{"formula": "Ru2 Ta1 Y1", "sg": "P4/mmm, #123", "xc": "r2SCAN meta-GGA", "mean net atomic charge of Y from Bader analysis [e]": 1.50, "mean net atomic charge of Ta from Bader analysis [e]": 1.32, "mean net atomic charge of Ru from Bader analysis [e]": -1.41}
{"formula": "Ca3 Ir8 La1", "sg": "P3m1, #156", "xc": "r2SCAN meta-GGA", "mean net atomic charge of Ca from Bader analysis [e]": 1.37, "mean net atomic charge of La from Bader analysis [e]": 1.51, "mean net atomic charge of Ir from Bader analysis [e]": -0.70}
{"formula": "Ag4 Al3 Zn1", "sg": "I4/mmm, #139", "xc": "r2SCAN meta-GGA", "mean net atomic charge of Ag from Bader analysis [e]": -0.64, "mean net atomic charge of Zn from Bader analysis [e]": 0.08, "mean net atomic charge of Al from Bader analysis [e]": 0.82}
{"formula": "Ba1 Mn1 Se3", "sg": "C2/c, #15", "xc": "r2SCAN+rVV10", "mean net atomic charge of Ba from Bader analysis [e]": 1.50, "mean net atomic charge of Mn from Bader analysis [e]": 1.16, "mean net atomic charge of Se from Bader analysis [e]": -0.89}
{"formula": "Co1 Ga3 Sc3", "sg": "C2/m, #12", "xc": "r2SCAN meta-GGA", "mean net atomic charge of Sc from Bader analysis [e]": 1.53, "mean net atomic charge of Co from Bader analysis [e]": -0.86, "mean net atomic charge of Ga from Bader analysis [e]": -1.24}
{"formula": "Al1 Fr1 S3", "sg": "P21/c, #14", "xc": "r2SCAN+rVV10", "mean net atomic charge of Fr from Bader analysis [e]": 0.85, "mean net atomic charge of Al from Bader analysis [e]": 2.34, "mean net atomic charge of S from Bader analysis [e]": -1.06}
{"formula": "Er1 Ho1 K2 Te4", "sg": "P2/m, #10", "xc": "r2SCAN+rVV10", "mean net atomic charge of K from Bader analysis [e]": 0.79, "mean net atomic charge of Ho from Bader analysis [e]": 1.81, "mean net atomic charge of Er from Bader analysis [e]": 1.81, "mean net atomic charge of Te from Bader analysis [e]": -1.30}
{"formula": "hcp Xe", "sg": "P63/mmc, #194", "xc": "r2SCAN+rVV10", "mean net atomic charge of Xe from Bader analysis [e]": 0.00}